Q: What does r²SCAN give for CrZnAl2 in I-4m2?
A: The Zn NQCC (absolute value) is 6.06 MHz and the max. NQR freq. (Zn) is 1.82 MHz.

Q: What does r²SCAN give for Cd3O2Cl2 in P21/c?
A: The Cl NQCC (absolute value) is 10.1 MHz and the max. NQR freq. (Cl) is 5.22 MHz.

Task: estimate the r2SCAN+U result for CrV2O7 in Pa-3.
Answer: V NQCC (absolute value) 2.76 MHz and max. NQR freq. (V) 0.592 MHz

Q: What does r²SCAN give for RbZr2(PO4)3 in R-3c?
A: The Zr NQCC (absolute value) is 10.1 MHz, the max. NQR freq. (Zr) is 3.04 MHz, the main component Vzz of the EFG tensor at P is -0.50 ×10²¹ V/m² and the EFG asymmetry parameter η at the P site is 0.78.

Task: estimate the r²SCAN result for InGaIrO6 in P-31c.
Answer: Ga NQCC (absolute value) 7.12 MHz, max. NQR freq. (Ga) 3.56 MHz, main component Vzz of the EFG tensor at O 6.89 ×10²¹ V/m², EFG asymmetry parameter η at the O site 0.87, O NQCC (absolute value) 4.27 MHz and max. NQR freq. (O) 1.15 MHz

Q: What does r²SCAN give for LaScZn3 in Cmcm?
A: The Sc NQCC (absolute value) is 6.45 MHz and the max. NQR freq. (Sc) is 1.36 MHz.

Q: What does r²SCAN give for Ca3GaAlSn2 in Imm2?
A: The Al NQCC (absolute value) is 5.28 MHz and the max. NQR freq. (Al) is 1.54 MHz.

Q: What does r2SCAN+U give for Ca2NiRuO6 in C2/m?
A: The Ni NQCC (absolute value) is 1.46 MHz, the max. NQR freq. (Ni) is 0.792 MHz, the main component Vzz of the EFG tensor at Ru is 3.52 ×10²¹ V/m², the EFG asymmetry parameter η at the Ru site is 0.13, the Ru NQCC (absolute value) is 39.1 MHz and the max. NQR freq. (Ru) is 11.7 MHz.

Task: estimate the r²SCAN result for Ca6Ga2O in P21/c.
Answer: O NQCC (absolute value) 0.297 MHz and max. NQR freq. (O) 0.083 MHz

Q: What does r²SCAN give for Hf2NbRh5 in Pbam?
A: The Nb NQCC (absolute value) is 41.1 MHz and the max. NQR freq. (Nb) is 6.64 MHz.

Q: What does r²SCAN give for magnesium zirconate in R-3?
A: The Zr NQCC (absolute value) is 33.4 MHz, the max. NQR freq. (Zr) is 10.0 MHz, the main component Vzz of the EFG tensor at O is 1.80 ×10²¹ V/m², the EFG asymmetry parameter η at the O site is 0.82, the O NQCC (absolute value) is 1.11 MHz and the max. NQR freq. (O) is 0.304 MHz.

Task: estimate the r2SCAN+rVV10 result for LiPbBiBr6 in P-31c.
Answer: Br NQCC (absolute value) 166 MHz and max. NQR freq. (Br) 90.4 MHz

Task: estimate the r²SCAN result for MgInGa2 in Cmcm.
Answer: In NQCC (absolute value) 60.2 MHz, max. NQR freq. (In) 9.95 MHz, main component Vzz of the EFG tensor at Ga 3.86 ×10²¹ V/m², EFG asymmetry parameter η at the Ga site 0.10, Ga NQCC (absolute value) 16.0 MHz and max. NQR freq. (Ga) 8.00 MHz

Task: estimate the r2SCAN+rVV10 result for KBiCuCl5 in C2/c.
Answer: Bi NQCC (absolute value) 186 MHz, max. NQR freq. (Bi) 30.8 MHz, main component Vzz of the EFG tensor at Cu 1.04 ×10²¹ V/m², EFG asymmetry parameter η at the Cu site 0.39, Cu NQCC (absolute value) 5.55 MHz and max. NQR freq. (Cu) 2.84 MHz

Task: estimate the r²SCAN result for Sr3Ga2Ge2 in C2/m.
Answer: Ge NQCC (absolute value) 52.7 MHz and max. NQR freq. (Ge) 8.60 MHz

Task: estimate the r²SCAN result for NbMnP in Pnma.
Answer: Mn NQCC (absolute value) 16.3 MHz, max. NQR freq. (Mn) 4.79 MHz, main component Vzz of the EFG tensor at P -1.26 ×10²¹ V/m² and EFG asymmetry parameter η at the P site 0.81

Q: What does r²SCAN give for K2LiAl3F12 in R-3m?
A: The Li NQCC (absolute value) is 0.054 MHz, the max. NQR freq. (Li) is 0.027 MHz, the main component Vzz of the EFG tensor at Al is -2.74 ×10²¹ V/m², the EFG asymmetry parameter η at the Al site is 0.02, the Al NQCC (absolute value) is 9.71 MHz and the max. NQR freq. (Al) is 2.91 MHz.

Task: estimate the r²SCAN result for CaLaGa3S7 in P21.
Answer: La NQCC (absolute value) 49.2 MHz and max. NQR freq. (La) 9.70 MHz

Q: What does r2SCAN+rVV10 give for Cs4GeSe4 in P42/nmc?
A: The Ge NQCC (absolute value) is 4.12 MHz, the max. NQR freq. (Ge) is 0.686 MHz, the main component Vzz of the EFG tensor at Se is 36.6 ×10²¹ V/m² and the EFG asymmetry parameter η at the Se site is 0.13.

Q: What does r²SCAN give for HfZr2CoRh2Al3 in Amm2?
A: The Zr NQCC (absolute value) is 13.4 MHz, the max. NQR freq. (Zr) is 3.99 MHz, the main component Vzz of the EFG tensor at Co is 5.20 ×10²¹ V/m², the EFG asymmetry parameter η at the Co site is 0.18, the Co NQCC (absolute value) is 52.8 MHz and the max. NQR freq. (Co) is 11.3 MHz.

Task: estimate the r²SCAN result for LaCuZnSi2 in I-4m2.
Answer: Cu NQCC (absolute value) 10.4 MHz, max. NQR freq. (Cu) 5.22 MHz, main component Vzz of the EFG tensor at Zn -2.83 ×10²¹ V/m², EFG asymmetry parameter η at the Zn site 0.00, Zn NQCC (absolute value) 8.36 MHz and max. NQR freq. (Zn) 2.51 MHz

Q: What does r²SCAN give for Pt6CuGa2 in P42/mnm?
A: The Ga NQCC (absolute value) is 14.9 MHz and the max. NQR freq. (Ga) is 7.65 MHz.

Q: What does r²SCAN give for NbVPd2 in P4/mmm?
A: The V NQCC (absolute value) is 3.44 MHz, the max. NQR freq. (V) is 0.735 MHz, the main component Vzz of the EFG tensor at Pd is -0.97 ×10²¹ V/m², the EFG asymmetry parameter η at the Pd site is 0.61, the Pd NQCC (absolute value) is 15.4 MHz and the max. NQR freq. (Pd) is 4.35 MHz.

Q: What does r2SCAN+rVV10 give for Re2O5(SO4)2 in Pba2?
A: The S NQCC (absolute value) is 11.2 MHz and the max. NQR freq. (S) is 6.03 MHz.